According to r²SCAN+rVV10, KCa₂AcSe₄ in P2/m has an electron mass (along [101]) of 0.32 m_e, an electron mass (along b) of 0.34 m_e and an electron mass (along [10−1]) of 3.3 m_e.
According to r2SCAN meta-GGA, Sr2TmRuO6 in P21/c has an electron mass (along b) of 0.60 m_e and an electron mass (along a) of 0.71 m_e.
At the r2SCAN meta-GGA level, YSiO in R-3m shows an electron mass (in the ab plane) of 0.72 m_e and an electron mass (along c) of 1.7 m_e.
According to r²SCAN+rVV10, RbTl₂F₃ in Pmc2₁ has an electron mass (along c) of 0.26 m_e, an electron mass (along a) of 0.69 m_e and an electron mass (along b) of 1.5 m_e.
According to r2SCAN meta-GGA, monocalcium phosphate in P-1 has an electron mass (at 13° from [111]) of 0.52 m_e, an electron mass (at 4° from a) of 0.56 m_e and an electron mass (at 10° from [01−1]) of 0.58 m_e.
At the r²SCAN+rVV10 level, vanadium oxytrifluoride in Pm shows an electron mass (along [101]) of 3.6 m_e.
At the r²SCAN+rVV10 level, C2H4N6O4 in P-1 shows an electron mass (at 4° from b) of 3.8 m_e and an electron mass (at 10° from the normal to the ab plane) of 36 m_e.
According to r2SCAN meta-GGA, Mg5ZnN4 in Pmmn has an electron mass (along b) of 0.17 m_e, an electron mass (along c) of 0.20 m_e and an electron mass (along a) of 0.21 m_e.
At the r2SCAN meta-GGA level, NiSc₇Cl₁₂ in R-3 shows an electron mass (in the ab plane) of 3.4 m_e and an electron mass (along c) of 1.5 m_e.
At the r²SCAN+rVV10 level, C15H13AgN8O3 in P-1 shows an electron mass (at 4° from [101]) of 2.2 m_e, an electron mass (at 12° from [1−1−1]) of 16 m_e and an electron mass (at 12° from the normal to the ac plane) of 21 m_e.
At the r2SCAN meta-GGA level, Ag₅AuF₄ in Cm shows an electron mass (at 15° from c) of 0.27 m_e, an electron mass (at 15° from the normal to the bc plane) of 0.83 m_e and an electron mass (along b) of 6.9 m_e.
According to r2SCAN meta-GGA, SrSeO4 in I41/a has an electron mass (in the ab plane) of 0.54 m_e and an electron mass (along c) of 0.55 m_e.
According to r²SCAN+rVV10, Cs₅PS₄Cl₂ in Amm2 has an electron mass (along b) of 0.78 m_e, an electron mass (along c) of 0.94 m_e and an electron mass (along a) of 9.9 m_e.
At the r²SCAN+rVV10 level, Fr₂TeCl₄ in I4/mmm shows an electron mass (in the ab plane) of 0.72 m_e.
According to r2SCAN meta-GGA, LaBiO₂S in P3m1 has an electron mass (in the ab plane) of 0.62 m_e and an electron mass (along c) of 0.71 m_e.
At the r2SCAN meta-GGA level, Ba₂MgO₃ in C2/c shows an electron mass (normal to the bc plane) of 0.94 m_e, an electron mass (along b) of 1.1 m_e and an electron mass (along c) of 6.3 m_e.
At the r²SCAN+U level, KMn₄(PO₄)₃ in Pnma shows an electron mass (along a) of 0.51 m_e, an electron mass (along b) of 0.53 m_e and an electron mass (along c) of 0.56 m_e.
According to r2SCAN meta-GGA, FrInO₂ in I-42d has an electron mass (in the ab plane) of 0.29 m_e and an electron mass (along c) of 0.30 m_e.
At the r²SCAN+rVV10 level, LaYSe3 in Pmmn shows an electron mass (along b) of 0.34 m_e, an electron mass (along a) of 0.35 m_e and an electron mass (along c) of 0.76 m_e.
According to r²SCAN+rVV10, BiSeCl in Pnma has an electron mass (along b) of 0.27 m_e, an electron mass (along a) of 0.68 m_e and an electron mass (along c) of 1.8 m_e.
According to r2SCAN meta-GGA, skutterudite Co2Ge3S3 in R-3 has an electron mass (in the ab plane) of 1.8 m_e and an electron mass (along c) of 1.7 m_e.
According to r2SCAN meta-GGA, calcium thiogallate in Cccm has an electron mass (along a) of 0.36 m_e, an electron mass (along c) of 0.56 m_e and an electron mass (along b) of 0.82 m_e.
According to r2SCAN meta-GGA, U₂Sn₂S₇ in Imm2 has an electron mass (along a) of 7.7 m_e, an electron mass (along b) of 17 m_e and an electron mass (along c) of 25 m_e.
According to r²SCAN+rVV10, Rb₃CuS₂ in R-3c has an electron mass (in the ab plane) of 0.50 m_e and an electron mass (along c) of 0.35 m_e.